Calculated properties

With r2SCAN, we obtain for hexagonal Sc₂Be₃C₃ in P6₃/mmc an enthalpy of formation of -0.51 eV per atom.

Calculations on monoclinic MoAl₄ in Cm with r2SCAN yield an enthalpy of formation of -0.26 eV per atom.

Calculations on a nanosheet of monoclinic ordered Sn₀.₅Ge₀.₅S₀.₅Se₁.₅ in Cm (1 layer thick) with vdW-DF2 (remark: doubtful: it includes the strain energy of another functional's geometry) yield an enthalpy of formation of 0.01 eV per atom.

Calculations on trigonal ordered LaCo₂Ga₀.₅Al₀.₅ in P-3m1 with r2SCAN yield an enthalpy of formation of -0.23 eV per atom.

Calculations on Rb2KPuCl6 in P21/c with r²SCAN+rVV10 yield an enthalpy of formation of -2.40 eV per atom.

Calculations on Fe2CoZn in P4mm with PET-OMat-S (machine-learned potential) (remark: doubtful: it relaxed to a cell whose proportions differ from the given one's by over 8%) yield an enthalpy of formation of 0.01 eV per atom.

Calculations on cubic tetramanganese nitride in Pm-3m with LDA (remark: doubtful: it includes the strain energy of another functional's geometry) yield an enthalpy of formation of -0.20 eV per atom. In the lab, it shows a formation enthalpy of -128.53 kJ/mol (298 K).

Calculations on monoclinic ScNiGa in C2/m with r2SCAN yield an enthalpy of formation of -0.63 eV per atom.